First-principles data

crystal, space group, method, result
Sc₂BiS, "R3̄m, no. 166", r²SCAN, unit cell volume (hexagonal axes) 263.3 Å³; number of atoms in the cell 12; volume per atom 21.94 Å³
ZrSnO₄, "Cmmm, no. 65", r²SCAN, unit cell volume 150.2 Å³; number of atoms in the cell 12
titanium(IV) chloride, "P2₁/c, no. 14", r2SCAN-L, volume of the unit cell (Z = 4) 612.2 Å³
Rb₃SbSe₃, "P2₁3, no. 198", r2SCAN+rVV10, conventional cell volume 1029 Å³; number of formula units Z 4; volume per atom 36.74 Å³
cubic PTO, "Pm3̄m, no. 221", GGA-PBE, volume of the conventional unit cell 62.14 Å³; number of formula units Z 1
Y₃Zr₃NiSb₂, "P6̄2m, no. 189", GGA-PBEsol, volume of the conventional unit cell (9 atoms) 210.6 Å³
CaCuCl₄, "I4/mcm, no. 140", r²SCAN, cell volume V 548.6 Å³; number of atoms in the cell 24
Rb2Zn2OSeS, Cm, DFT-LDA, unit-cell volume (Z = 2) 301.8 Å³
SrCa, "P4/mmm, no. 123", PET-OMat-S (machine-learned potential), unit cell volume 96.36 Å³; number of formula units Z 1; volume per atom 48.18 Å³
LiMgPdSb, "F4̄3m, no. 216", GGA-PBEsol, volume of the conventional unit cell (Z = 4) 271.0 Å³
Al₂B₃N₃P₂, "Cm, no. 8", PET-OMat-S (machine-learned potential), conventional cell volume 203.5 Å³; number of atoms in the cell 20
Rh₃CuAl₂, "P3̄m1, no. 164", r²SCAN, conventional cell volume 77.94 Å³; number of formula units Z 1